LaCuO₂ (lanthanum copper oxide) (P6₃/mmc) by WC (remark: doubtful) -> hole conductivity effective mass (directional harmonic mean) 2.485 m_e
Li2CdSiS2Se2 (C2) by LDA -> hole conductivity effective mass (directional harmonic mean) 1.288 m_e
Cd2HgS2Se (Imm2) by mBEEF -> hole conductivity effective mass (directional harmonic mean) 0.248 m_e
KTlI₂ (potassium thallium iodide) (R3̄m), at p = 8 GPa by N12 -> hole conductivity effective mass (directional harmonic mean) 0.535 m_e
Sr₄ZnCdSi₄O₂S₁₂ (P4̄), uniaxially strained by +1% along [100] by PBEsol (remark: doubtful) -> hole conductivity effective mass (directional harmonic mean) 1.170 m_e
SrAl₂O₄ (strontium aluminum oxide) (P2₁/m) by EV93 (remark: doubtful) -> hole conductivity effective mass (directional harmonic mean) 1.105 m_e
Cd₃Zn₅S₆Se₂ (P3m1) by HLE17 -> hole conductivity effective mass (directional harmonic mean) 0.596 m_e
ScSn2TaO6 (Fm-3m) by BEEF-vdW -> hole conductivity effective mass (directional harmonic mean) 0.436 m_e
CF-type CaAl₂O₄, at p = 4 GPa by PBEsol -> hole conductivity effective mass (directional harmonic mean) 1.281 m_e
HfGeO₄ (Cmmm) by rMS-RPBEl -> hole conductivity effective mass (directional harmonic mean) 1.722 m_e
Ag₂AlBiO₄ (silver aluminum bismuth oxide) (P2/m) by optB86b-vdW (remark: doubtful) -> hole conductivity effective mass (directional harmonic mean) 0.848 m_e
FrAgSnCl₂F₄ (C2) by HSE06 (remark: doubtful) -> hole conductivity effective mass (directional harmonic mean) 5.689 m_e
F (R3̄m), at p = 6 GPa by LDA (remark: doubtful) -> hole conductivity effective mass (directional harmonic mean) 2.721 m_e
Li2KICl2 (I-42m), on the lattice of Li2TlICl2 by AM05 (remark: doubtful) -> hole conductivity effective mass (directional harmonic mean) 2.173 m_e
Sr₂ZrHfO₆ (strontium zirconium hafnium oxide) (Fm3̄m), cell parameters taken from Sr₂ZrTiO₆ by r2SCAN+rVV10 -> hole conductivity effective mass (directional harmonic mean) 1.177 m_e
Y₂C₃N₆ (C2/m), +2% strain along the [010] axis, no transverse cell relaxation by r²SCAN (remark: doubtful) -> hole conductivity effective mass (directional harmonic mean) 1.608 m_e
InGaAlBSb4 (I-4) by SOGGA -> hole conductivity effective mass (directional harmonic mean) 0.080 m_e
Mg₂NbN₃ (magnesium niobium nitride) (C2/c) by r²SCAN -> hole conductivity effective mass (directional harmonic mean) 0.663 m_e, Voigt–Reuss–Hill shear modulus 76.94 GPa, E_Hill 198.6 GPa, Poisson's ratio (Hill) 0.291, polycrystalline longitudinal sound velocity 7.917 km/s, polycrystalline shear wave velocity 4.302 km/s
Cd2SiTe4 (I-42m) by HLE17 (remark: doubtful) -> hole conductivity effective mass (directional harmonic mean) 0.676 m_e
RbCsSc2S4 (P-6m2) by PBEsol -> hole conductivity effective mass (directional harmonic mean) 0.608 m_e, Voigt–Reuss–Hill shear modulus 31.33 GPa, E_Hill 78.08 GPa, second-order elastic constant C11 90.27 GPa, second-order elastic constant C12 30.98 GPa
GaNbO₄ (gallium niobium oxide) (P2₁2₁2) by PBEsol -> hole conductivity effective mass (directional harmonic mean) 1.777 m_e, Voigt–Reuss–Hill shear modulus 49.93 GPa, E_Hill 137.1 GPa, Poisson's ratio (Hill) 0.373, polycrystalline longitudinal sound velocity 6.492 km/s
NbOBr₃ (Aem2), cell parameters taken from VOBr₃ by r2SCAN+D3(BJ) -> hole conductivity effective mass (directional harmonic mean) 2.240 m_e
Ca2Mg4SSe5 (P-1) by LDA -> hole conductivity effective mass (directional harmonic mean) 0.397 m_e, excess enthalpy over a mechanical mixture of C2/m Mg₆SSe₅ and C2/m Ca₆SSe₅ 23.46 meV per atom
MgCd2HgS4 (I-42m), -0.8% uniaxial strain along [100] by LDA -> hole conductivity effective mass (directional harmonic mean) 0.339 m_e, energy relative to the unstrained structure 0.133 meV per atom, σ (uniaxial, tension positive) -0.222 GPa
Ti₄PdPtNi₂Si₄ (Pm) by PBEsol -> hole conductivity effective mass (directional harmonic mean) 1.246 m_e
Ag3CuS2 (I41/a) by r2SCAN+D4 (remark: doubtful) -> hole conductivity effective mass (directional harmonic mean) 0.737 m_e
CaCdOS (P6₃mc), uniaxially strained by +1% along [0001] by SCAN -> hole conductivity effective mass (directional harmonic mean) 0.559 m_e
LiRhSe₂ (lithium rhodium selenide) (R3̄m) by LDA -> hole conductivity effective mass (directional harmonic mean) 1.686 m_e
SrY2Se4 (P2/m) by r²SCAN -> hole conductivity effective mass (directional harmonic mean) 0.585 m_e
Bi₂Te₃ (bismuth telluride) (Pnma), free-standing 2D crystal, 1L by rVV10 -> hole conductivity effective mass (directional harmonic mean) 0.557 m_e
Be₂CdHgSe₄ (beryllium cadmium mercury selenide) (I4̄) by r²SCAN -> hole conductivity effective mass (directional harmonic mean) 0.384 m_e
C₂H₉N₁₁O₈ (C2/c), at p = 1.5 GPa by r2SCAN+D3(BJ) (remark: doubtful: two programs disagree under rVV10) -> hole conductivity effective mass (directional harmonic mean) 4.364 m_e